Computed values

According to r2SCAN+rVV10, Pnma Cr3C(011) on R-3c LaAlO3(11-20) (remark: this method failed a lab check: work of separation) has a work of separation of 2.17 J/m².
At the r²SCAN level, GaLa3NiS7 (P6_3, no. 173) (at 600 K) shows a median free path (heat carriers) of 23 nm, a median speed (heat carriers) of 2.4 km/s and a median lifetime (heat carriers) of 7.2 ps.
At the PET-OMAD-S (machine-learned potential) level, Ag4BaPd2 (I4/mmm, no. 139) (remark: without LO-TO splitting) shows a highest zone-center phonon frequency of 192 cm⁻¹.
At the r2SCAN with HSE06 band edges level, a F dopant on an O site (FO) in Ba2Hf3O8 (C2/m, no. 12) (site 8j at 0.09 0.22 0.89) shows a zero phonon line (hole capture at charge 0) of 4.93 eV, a relaxation energy (hole capture at charge 0) of 1.25 eV, a mean phonon energy (hole capture at charge 0) of 57 meV, a lower bound on the Huang Rhys factor (hole capture at charge 0) of 22.1, a classical barrier to nonradiative capture (hole capture at charge 0) of 2.70 eV and an emission peak if radiative (hole capture at charge 0) of 3.68 eV.
According to r²SCAN, Cs2Pb(OH)6 (R-3) has a field gradient Vzz (Cs) of -4.36 ×10²¹ V/m², a field gradient's asymmetry (Cs) of 0.00, a quadrupole coupling size (Cs) of 0.361 MHz, a highest NQR line (Cs) of 0.077 MHz, a field gradient Vzz (Pb) of -7.77 ×10²¹ V/m² and a field gradient's asymmetry (Pb) of 0.00.
At the DD-RSH-CAM level, an interstitial H atom (H_i) in zircon-type hafnium silicate shows a transition level above valence band (+1/-1) of 5.89 eV and a transition level below conduction band (+1/-1) of 3.03 eV.
At the r2SCAN with hybrid band edges level, a-TaO1.82N0.45/monolayer WS2 (remark: a learned potential made the glass; this method failed its lab check) shows an electron barrier of 0.338 eV and a hole barrier of 1.748 eV.
At the HSE06 with r2SCAN's spin-orbit shift level, a bilayer with MoTe2 on top of MoO3 (remark: unreliable, as it has next to no gap) shows a calculated lower sheet's gap of 3.037 eV and a calculated upper sheet's gap of 1.367 eV.
At the r²SCAN level, a (111) slab of CoP2Ru (Pmc2_1, no. 26) (no spin) shows a surface energy of 1.6 J/m².
At the HSEsol level, NiPt7 (Fm-3m, no. 225) (-3% uniaxial strain along [111]) shows a calculated band gap of 0.0 eV.
At the r²SCAN level, Pd2Pt6Rh (C2/m, no. 12) shows a states at Fermi level with spin-orbit coupling of 1.15 per eV per atom.
According to HSE06 + spin-orbit coupling, holes in Ti3Pt4Sb4 (I-42m) has a Seebeck coefficient at 300 K (doping 1e+18 per cm³) of 620 μV/K, a Seebeck coefficient at 300 K (doping 1e+19 per cm³) of 423 μV/K, a Seebeck coefficient at 300 K (doping 1e+20 per cm³) of 236 μV/K and a Seebeck coefficient at 300 K (doping 1e+21 per cm³) of 93 μV/K.
According to r²SCAN, a neutral vacant vanadium site (Va_V) in A15 GeV3 (V-rich) has a formation energy of 2.1 eV.
According to PBEsol+D3(BJ), BeCd5S3Se3 (P3m1, no. 156) has a mean electron effective mass of 0.10 electron masses.
At the r2SCAN + spin-orbit coupling level, electron transport in Ba4C2CuLiO10 (I-42m, no. 121) shows a Seebeck coefficient at 600 K (doping 1e+18 per cm³) of -686 μV/K, a Seebeck coefficient at 600 K (doping 1e+19 per cm³) of -487 μV/K, a Seebeck coefficient at 600 K (doping 1e+20 per cm³) of -289 μV/K and a Seebeck coefficient at 600 K (doping 1e+21 per cm³) of -96 μV/K.
According to r²SCAN, PdRu2V (P4/mmm, no. 123) has a volume of 14 Å³ per atom.